Pa$_{3}$Al (space group I4/mmm, No. 139) | DFT-r2SCAN | ρ 13.14 g cm⁻³ | signed distance to the hull of all other phases (positive above) 32 meV/atom | E$_{coh}$ 5.81 eV atom⁻¹ | DOS at the Fermi level 1.59 per eV per atom
Bi12AuTa3O28 (space group P1) | DFT-HSE06 | ρ 9.30 g cm⁻³
Bi$_{4}$Sb$_{3}$Te (space group Pm, No. 6) | vdW-DF-cx | ρ 8.60 g cm⁻³ | DOS at the Fermi level 0.53 per eV per atom
ordered Cr$_{2}$As$_{0.5}$P$_{0.5}$ (space group P4/nmm, No. 129), 2/2 superlattice | DFT-PBEsol (remark: not the ground state) | ρ 6.266 g cm⁻³ | mean NN distance 2.367 angstrom | lattice parameter a 3.879 angstrom | c-axis lattice parameter 11.06 angstrom | P–neighbour distance averaged over the 8 closest atoms 2.342 angstrom | As–neighbour distance averaged over the 8 closest atoms 2.422 angstrom
La$_{21.4}$Zr$_{15.5}$O$_{63.1}$ glass | r2SCAN+rVV10 (remark: a learned potential made the glass) | mass density 5.915 g cm⁻³ | elastic modulus (E) 97.858 GPa | average coordination number of the cations 6.502 | mean nearest-neighbour bond distance 2.332 angstrom | formation energy -3.717 eV atom⁻¹
MgZnSn$_{2}$As$_{4}$ (space group I$\bar{4}$, No. 82) | r2SCAN+rVV10 | ρ 4.98 g cm⁻³ | signed distance to the hull of all other phases (positive above) 8 meV/atom | E$_{coh}$ 3.15 eV atom⁻¹
NbN2 (space group Cmce) | DFT-r2SCAN | ρ 7.42 g cm⁻³ | E$_{coh}$ 5.90 eV atom⁻¹ | DOS at the Fermi level 0.149 per eV per atom
Ti$_{4}$MoC$_{4}$ (space group I4/m, No. 87) | DFT-r2SCAN | ρ 5.54 g cm⁻³ | signed distance to the hull of all other phases (positive above) 66 meV/atom | E$_{coh}$ 6.90 eV atom⁻¹ | DOS at the Fermi level 0.41 per eV per atom
Hf$_{5}$Sn$_{2}$B$_{8}$ (space group P$\bar{6}$m2, No. 187) | DFT-PBEsol | ρ 10.97 g cm⁻³ | signed distance to the hull of all other phases (positive above) 29 meV/atom | DOS at the Fermi level 0.13 per eV per atom
La$_{3}$O$_{4}$F (space group R$\bar{3}$m, No. 166) | DFT-r2SCAN | ρ 6.40 g cm⁻³ | signed distance to the hull of all other phases (positive above) 4 meV/atom | E$_{coh}$ 6.86 eV atom⁻¹
CuTa$_{2}$Se$_{4}$ (space group P3m1, No. 156), spin-restricted | r2SCAN+rVV10 | ρ 8.74 g cm⁻³ | E$_{coh}$ 5.28 eV atom⁻¹ | DOS at the Fermi level 0.379 per eV per atom
Al$_{23.4}$K$_{10.8}$Si$_{6.9}$Sr$_{2.2}$O$_{56.6}$ glass | r2SCAN+rVV10 (remark: a learned potential made the glass) | mass density 2.59 g cm⁻³